Calculated properties

Calculations on barium bismuth iridium oxide (Ba4BiIr3O12) (space group C2/m) with DFT (r2SCAN) yield a net moment of 0.00 μB per atom. Calculations on rubidium bismuth selenide (RbBiSe2) (space group R-3m) with r2SCAN+rVV10 yield a net moment of 0.00 μB per atom. Calculations on inverse spinel Ga2MgO4 (space group Imma) with DFT (r2SCAN) yield a net moment of 0.00 μB per atom. Calculations on V3ZnC2 (space group P63/mmc) with DFT (r2SCAN) yield a net moment of 0.00 μB per atom.